Crystal  Symmetry  Case  Theory  Remark  Result  measured
BaNi2Ir  R3m  -  r²SCAN  -  E above hull 43 meV per atom; atomization energy per atom 4.73 eV atom⁻¹; DOS at the Fermi level 0.82 per eV per atom; bare electronic specific heat coefficient γ 7.68 mJ/(mol K²); mass per unit volume 8.81 g/cc; heat of formation with spin-orbit effects included -0.120 eV atom⁻¹  -
HoAu2  I4/mmm, tetragonal  -  r²SCAN  4f levels left out  E above hull 0.0 meV per atom; DOS at the Fermi level 0.33 per eV per atom; bare electronic specific heat coefficient γ 2.31 mJ/(mol K²); mass per unit volume 15.14 g/cc; heat of formation with spin-orbit effects included -0.958 eV atom⁻¹  -
palladosilicide (Pd2Si)  -  -  PBEsol+DMFT at 600 K with a fixed double counting, paramagnetic  -  DMFT-calculated electronic gap of the paramagnet 0.0 eV; DFT+DMFT mass enhancement factor 1.02; Sommerfeld coefficient γ per formula unit from DMFT 1.3 mJ/(mol K²); largest instantaneous local magnetic moment along one axis from DMFT 0.73 μ_B; largest PM-state long-lived site magnetic moment along one axis calculated with DMFT 0.00 μ_B  band gap 0 eV (a metal, no gap), Sommerfeld coefficient 1.659 mJ/(mol K²) (low-temperature specific heat)
Ti4Ru5Si  P4/mmm, tetragonal  -  r²SCAN  -  E above hull 67 meV per atom; atomization energy per atom 6.31 eV atom⁻¹; DOS at the Fermi level 0.15 per eV per atom; bare electronic specific heat coefficient γ 3.6 mJ/(mol K²); mass per unit volume 8.61 g/cc  -
IrGe2  Fm-3m, cubic  -  r²SCAN  -  E above hull 52 meV per atom; atomization energy per atom 5.18 eV atom⁻¹; DOS at the Fermi level 0.38 per eV per atom; bare electronic specific heat coefficient γ 2.67 mJ/(mol K²); mass per unit volume 10.82 g/cc; heat of formation with spin-orbit effects included -0.207 eV atom⁻¹  -
MgNiSi  P4/nmm, tetragonal  -  PET-OMAD-S (machine-learned potential)  -  minimum optical phonon frequency ω_min at the Γ point (imaginary modes negative) 145.9 cm⁻¹; mean coefficient of linear thermal expansion at T = 300 K 16.33 10⁻⁶/K; mean Gruneisen parameter ⟨γ⟩ (300 K) 1.724; heat capacity at constant pressure (300 K) 69.06 J/(mol K); S at 298.15 K 80.52 J/(mol K)  -
CoRuZnGa  I-4m2, tetragonal  -  r²SCAN  -  E above hull 111 meV per atom; atomization energy per atom 3.95 eV atom⁻¹; DOS at the Fermi level 0.40 per eV per atom; bare electronic specific heat coefficient γ 3.80 mJ/(mol K²); mass per unit volume 9.44 g/cc  -
PrRh2Ge2  I4/mmm, tetragonal  -  r²SCAN  -  constant-volume heat capacity at 50 K 36.5 J/(mol K); constant-volume heat capacity at 100 K 81.0 J/(mol K); constant-volume heat capacity at 200 K 110.5 J/(mol K); constant-volume heat capacity at 298 K 118.0 J/(mol K); constant-volume heat capacity at 600 K 123.0 J/(mol K); constant-volume heat capacity at 1000 K 124.0 J/(mol K)  -
TiPdIn  P63/mmc  -  r²SCAN  -  E above hull 10 meV per atom; atomization energy per atom 4.23 eV atom⁻¹; DOS at the Fermi level 0.61 per eV per atom; bare electronic specific heat coefficient γ 4.29 mJ/(mol K²); mass per unit volume 8.57 g/cc  -
amorphous Y–Si–Ti–Hf–O (19.8 at.% Y, 9.9 at.% Si, 4.4 at.% Ti, 2.6 at.% Hf and 63.4 at.% O)  -  -  r2SCAN+rVV10  a learned potential made the glass  S_vib(300 K) 2.23 k_B per atom; ZPVE 75.5 meV per atom  -
Ti5Ge2As2  Cmce  -  r²SCAN  -  E above hull 0.0 meV per atom; atomization energy per atom 5.01 eV atom⁻¹; DOS at the Fermi level 0.33 per eV per atom; bare electronic specific heat coefficient γ 7.11 mJ/(mol K²); mass per unit volume 6.09 g/cc  -
Y3InO  Pm-3m, cubic  -  PBEsol  -  minimum optical phonon frequency ω_min at the Γ point (imaginary modes negative) 114.2 cm⁻¹; mean coefficient of linear thermal expansion at T = 300 K 11.25 10⁻⁶/K; mean Gruneisen parameter ⟨γ⟩ (300 K) 1.633; heat capacity at constant pressure (300 K) 119.30 J/(mol K); S at 298.15 K 168.45 J/(mol K)  -
Ni3Ir  C2/m  -  r²SCAN  -  E above hull 20 meV per atom; atomization energy per atom 5.26 eV atom⁻¹; DOS at the Fermi level 1.02 per eV per atom; bare electronic specific heat coefficient γ 9.60 mJ/(mol K²); mass per unit volume 13.12 g/cc; heat of formation with spin-orbit effects included 0.001 eV atom⁻¹  -
TiMoCo3Pt3  P-4m2, tetragonal  (001) in-plane biaxial strain of -0.75%  PBEsol+DMFT  -  electronic specific-heat coefficient γ 53.328 mJ/(mol K²)  -
NbV2Se6  C2/m, monoclinic  -  r2SCAN+rVV10  -  E above hull 37 meV per atom; atomization energy per atom 4.54 eV atom⁻¹; DOS at the Fermi level 0.50 per eV per atom; bare electronic specific heat coefficient γ 10.53 mJ/(mol K²); mass per unit volume 5.64 g/cc  -
V5Se4  I4/m, tetragonal  P = 12 GPa  PBEsol+DMFT  -  electronic specific-heat coefficient γ 18.963 mJ/(mol K²)  -
Ba2Pd3ZnGa4  P-4m2, tetragonal  -  r²SCAN  -  E above hull 56 meV per atom; atomization energy per atom 3.53 eV atom⁻¹; DOS at the Fermi level 0.53 per eV per atom; bare electronic specific heat coefficient γ 12.5 mJ/(mol K²); mass per unit volume 7.26 g/cc  -
PaInGe2  P4/mmm  -  r²SCAN  -  E above hull 0.0 meV per atom; atomization energy per atom 4.50 eV atom⁻¹; DOS at the Fermi level 0.77 per eV per atom; bare electronic specific heat coefficient γ 7.28 mJ/(mol K²); mass per unit volume 9.71 g/cc; heat of formation with spin-orbit effects included -0.377 eV atom⁻¹  -
amorphous Hf65Nb35 oxide  -  -  r2SCAN+rVV10  a learned potential made the glass  S_vib(300 K) 2.36 k_B per atom; ZPVE 69.7 meV per atom  -
Au4GaSnSb2  I4/mmm  -  r²SCAN  -  E above hull 59 meV per atom; atomization energy per atom 3.16 eV atom⁻¹; DOS at the Fermi level 0.40 per eV per atom; bare electronic specific heat coefficient γ 7.60 mJ/(mol K²); mass per unit volume 11.36 g/cc; heat of formation with spin-orbit effects included -0.053 eV atom⁻¹  -
PtAu2Bi4  Cmmm, orthorhombic  -  r2SCAN+rVV10  -  E above hull 115 meV per atom; atomization energy per atom 3.42 eV atom⁻¹; DOS at the Fermi level 0.43 per eV per atom; bare electronic specific heat coefficient γ 7.07 mJ/(mol K²); mass per unit volume 12.51 g/cc; heat of formation with spin-orbit effects included 0.060 eV atom⁻¹  -
AgSnO(AsO4)  C2/c  -  r²SCAN  -  vibrational contribution to the entropy at 50 K 20.0 J/(mol K); vibrational contribution to the entropy at 100 K 57.6 J/(mol K); vibrational contribution to the entropy at 200 K 127.2 J/(mol K); vibrational contribution to the entropy at 298 K 182.4 J/(mol K); vibrational contribution to the entropy at 600 K 300.8 J/(mol K); vibrational contribution to the entropy at 1000 K 396.8 J/(mol K)  -
Hg4CdSe5  P3m1, trigonal  -  r2SCAN+rVV10  -  E above hull 25 meV per atom; atomization energy per atom 2.10 eV atom⁻¹; DOS at the Fermi level 0.005 per eV per atom; bare electronic specific heat coefficient γ 0.12 mJ/(mol K²); mass per unit volume 7.52 g/cc; heat of formation with spin-orbit effects included -0.333 eV atom⁻¹  -
CrNi5  P-62m, hexagonal  -  PBEsol+DMFT  -  electronic specific-heat coefficient γ 70.08 mJ/(mol K²)  -